Computed values

Within r2SCAN+U, the (101) surface of NiFeTi2O6 [P-1] (on: cation) is found to have an adsorption energy of CO on a metal or metalloid ion of -0.67 eV.